When a defect pair of a Zr vacancy and an O vacancy in monoclinic ZrO$_2$ in #14 is calculated with HSE06 (remark: v_Zr can rearrange into a lower defect), the pair binding energy for V$_\text{O}^{2+}$ + V$_\text{Zr}^{4-}$ -> (V$_\text{O}$–V$_\text{Zr}$)$^{2-}$ (positive means attraction) is 3.06 eV and the pair binding energy for V$_\text{O}^{+}$ + V$_\text{Zr}^{4-}$ -> (V$_\text{O}$–V$_\text{Zr}$)$^{3-}$ (positive means attraction) is 1.76 eV.
When a defect pair of S on a lattice site and Bi on a lattice site in Si-I is calculated with HSE06, the pair binding energy for p-type limit, E$_F$ = E$_v$ (positive means attraction) is -0.09 eV, the pair binding energy for E$_F$ = E$_v$ + E$_g$/2 (positive means attraction) is 1.02 eV, the pair binding energy for n-type limit, E$_F$ = E$_c$ (positive means attraction) is 1.41 eV and the pair binding energy for neutral pair from neutral constituents (positive means attraction) is 1.41 eV.
When a defect pair of the O self-interstitial and a Cl atom occupying an O lattice site in alpha-Al$_2$O$_3$ in #167 is calculated with HSE06 (remark: the host may rearrange around Cl_O(-1)), the pair binding energy for n-type limit, E$_F$ = E$_c$ (positive means attraction) is 0.63 eV.
We ran HSE06 on a defect pair of a Sn atom occupying an In lattice site and a Li atom occupying a Zn lattice site in InGaZnO$_4$ (indium gallium zinc oxide) in #10 (long-range-ordered alloy) and found that its pair binding energy for Li$_\text{Zn}^{+}$ + Sn$_\text{In}^{+}$ -> (Li$_\text{Zn}$–Sn$_\text{In}$)$^{2+}$ (positive means attraction) is -0.14 eV, its pair binding energy for Li$_\text{Zn}^{0}$ + Sn$_\text{In}^{+}$ -> (Li$_\text{Zn}$–Sn$_\text{In}$)$^{+}$ (positive means attraction) is -0.05 eV and its pair binding energy for Li$_\text{Zn}^{-}$ + Sn$_\text{In}^{+}$ -> (Li$_\text{Zn}$–Sn$_\text{In}$)$^{0}$ (positive means attraction) is 0.35 eV.
When a defect pair of a H interstitial defect and a Ge atom occupying a La lattice site in A-La$_2$O$_3$ is calculated with HSE06 (remark: the host may rearrange around Ge_La–H_i(-2)), the pair binding energy for Ge$_\text{La}^{-}$ + H$_\text{i}^{-}$ -> (Ge$_\text{La}$–H$_\text{i}$)$^{2-}$ (positive means attraction) is 0.23 eV.
When a defect pair of a Ge vacancy and a P atom occupying a Ge lattice site in alpha-quartz GeO$_2$ in #152 is calculated with r2SCAN (remark: the host may rearrange around P_Ge–v_Ge(+1); P_Ge–v_Ge can rearrange into a lower defect; v_Ge can rearrange into a lower defect), the pair binding energy for P$_\text{Ge}^{+}$ + V$_\text{Ge}^{0}$ -> (P$_\text{Ge}$–V$_\text{Ge}$)$^{+}$ (positive means attraction) is 1.31 eV.
When a defect pair of a Ge atom occupying an Al lattice site and a Ga atom occupying an Al lattice site in wurtzite AlN is calculated with HSE06, the pair binding energy for p-type limit, E$_F$ = E$_v$ (positive means attraction) is 0.02 eV, the pair binding energy for E$_F$ = E$_v$ + E$_g$/2 (positive means attraction) is 0.02 eV, the pair binding energy for n-type limit, E$_F$ = E$_c$ (positive means attraction) is 0.02 eV and the pair binding energy for neutral pair from neutral constituents (positive means attraction) is 0.03 eV.
When a defect pair of an O vacancy and a Be vacancy in bromellite (BeO) is calculated with HSE06, the pair binding energy for p-type limit, E$_F$ = E$_v$ (positive means attraction) is 0.42 eV, the pair binding energy for E$_F$ = E$_v$ + E$_g$/2 (positive means attraction) is 2.28 eV and the pair binding energy for neutral pair from neutral constituents (positive means attraction) is 7.70 eV.
When a defect pair of the F self-interstitial and an O atom occupying a F lattice site in CaF$_2$ (calcium fluoride) in #225 is calculated with HSE06, the pair binding energy for O$_\text{F}^{0}$ + F$_\text{i}^{-}$ -> (O$_\text{F}$–F$_\text{i}$)$^{-}$ (positive means attraction) is 0.19 eV.
When a defect pair of a Li interstitial defect and a C atom occupying an O lattice site in m-HfO$_2$ is calculated with PBE0 (remark: the host may rearrange around C_O–Li_i(+7); C_O–Li_i(+7) may not be converged; the host may rearrange around C_O(+6); C_O(+6) may not be converged), the pair binding energy for C$_\text{O}^{6+}$ + Li$_\text{i}^{+}$ -> (C$_\text{O}$–Li$_\text{i}$)$^{7+}$ (positive means attraction) is -0.90 eV.
When a defect pair of a Te vacancy and a Cl atom occupying a Te lattice site in zinc-blende CdTe is calculated with r2SCAN (remark: the host may rearrange around Cl_Te–v_Te(+1)), the pair binding energy for Cl$_\text{Te}^{+}$ + V$_\text{Te}^{0}$ -> (Cl$_\text{Te}$–V$_\text{Te}$)$^{+}$ (positive means attraction) is 0.31 eV.
We ran HSE06 on a defect pair of a Se vacancy and a N atom occupying a Se lattice site in zinc-blende ZnSe and found that its pair binding energy for N$_\text{Se}^{-}$ + V$_\text{Se}^{2+}$ -> (N$_\text{Se}$–V$_\text{Se}$)$^{+}$ (positive means attraction) is 0.87 eV and its pair binding energy for N$_\text{Se}^{-}$ + V$_\text{Se}^{0}$ -> (N$_\text{Se}$–V$_\text{Se}$)$^{-}$ (positive means attraction) is 0.30 eV.
When a defect pair of a Li interstitial defect and a N atom occupying an O lattice site in wurtzite ZnO is calculated with HSE06, the pair binding energy for N$_\text{O}^{0}$ + Li$_\text{i}^{+}$ -> (N$_\text{O}$–Li$_\text{i}$)$^{+}$ (positive means attraction) is 0.11 eV and the pair binding energy for N$_\text{O}^{-}$ + Li$_\text{i}^{+}$ -> (N$_\text{O}$–Li$_\text{i}$)$^{0}$ (positive means attraction) is 0.70 eV.
We ran PBE0 on Mg on Si's site next to interstitial K in alpha-quartz SiO2 in P3221 (remark: the host may rearrange around Mg_Si–K_i(+1); Mg_Si–K_i(+1) may not be converged; the host may rearrange around Mg_Si(0)) and found that its pair binding energy for Mg$_\text{Si}^{0}$ + K$_\text{i}^{+}$ -> (Mg$_\text{Si}$–K$_\text{i}$)$^{+}$ (positive means attraction) is 1.91 eV.
We ran HSE06 on a defect pair of an Y atom occupying a Hf lattice site and a Mg atom occupying a Hf lattice site in ordered Hf$_{0.5}$Zr$_{0.5}$O$_2$ in #7 (long-range-ordered alloy) (remark: Mg_Hf–Y_Hf can rearrange into a lower defect; the host may rearrange around Mg_Hf(+1); a lower state of Mg_Hf(+1) may be missing) and found that its pair binding energy for Mg$_\text{Hf}^{+}$ + Y$_\text{Hf}^{-}$ -> (Mg$_\text{Hf}$–Y$_\text{Hf}$)$^{0}$ (positive means attraction) is 1.02 eV.
We ran r2SCAN on a vacancy of Hf next to interstitial H in HfSiO4 in I41/amd (remark: v_Hf(-4) may not be converged) and found that its pair binding energy for V$_\text{Hf}^{4-}$ + H$_\text{i}^{+}$ -> (V$_\text{Hf}$–H$_\text{i}$)$^{3-}$ (positive means attraction) is 3.13 eV.